First-principles data

Task: estimate the r²SCANh result for CsCd<sub>2</sub>BO<sub>3</sub>Cl<sub>2</sub> (space group R32, No. 155).
Answer: cell volume (hexagonal axes, 27 atoms) 728.8 Å³

Q: What does r²SCAN+rVV10 give for Rb3Au3Sb2 (space group R-3m)?
A: The cell volume (hexagonal axes, 24 atoms) is 774.0 Å³.

Q: What does r²SCAN+U+rVV10 give for KNi2CrF8 (space group C2/m)?
A: The unit-cell volume (24 atoms) is 352.1 Å³ and the volume per atom is 14.67 Å³.

Q: What does HSE06 give for BiMg<sub>2</sub>VO<sub>6</sub> (space group Pnma, No. 62)?
A: The cell volume V (Z = 4) is 530.8 Å³ and the volume per atom is 13.27 Å³.

Q: What does MACE-MPA-0 (machine-learned potential) give for TaNbFe<sub>4</sub>Al<sub>2</sub> (space group R-3m, No. 166)?
A: The cell volume V (hexagonal axes) is 311.5 Å³ and the number of formula units Z is 3.

Q: What does SevenNet-0 (machine-learned potential) give for Cu<sub>2</sub>CdZrS<sub>2</sub>Se<sub>2</sub> (space group Fmm2, No. 42)?
A: The volume of the unit cell is 752.2 Å³ and the number of formula units Z is 4.

Task: estimate the r²SCAN+U result for Li<sub>2</sub>Fe<sub>3</sub>O<sub>5</sub> (space group Pnna, No. 52).
Answer: unit cell volume (Z = 4) 446.8 Å³

Task: estimate the PBE result for Cs<sub>2</sub>AuP (space group Cmcm, No. 63).
Answer: volume of the conventional unit cell (Z = 4) 586.1 Å³

Q: What does PBEsol give for Ba<sub>2</sub>IrNiO<sub>6</sub> (space group Fm-3m, No. 225)?
A: The unit cell volume is 504.6 Å³, the number of formula units Z is 4 and the volume per atom is 12.62 Å³.

Task: estimate the PBEsol result for InAgAu<sub>2</sub>Sn<sub>2</sub> (space group Immm, No. 71).
Answer: cell volume V 253.5 Å³, number of atoms in the cell 12 and volume per atom 21.12 Å³

Task: estimate the PET-MAD-S 1.6 (machine-learned potential) result for Ga<sub>7</sub>AlSb<sub>3</sub>As<sub>5</sub> (space group Pm, No. 6).
Answer: unit cell volume 399.9 Å³ and number of formula units Z 1

Task: estimate the r²SCAN result for Rh<sub>4</sub>CuAl<sub>3</sub> (space group P4/mmm, No. 123).
Answer: unit-cell volume 104.6 Å³ and number of atoms in the cell 8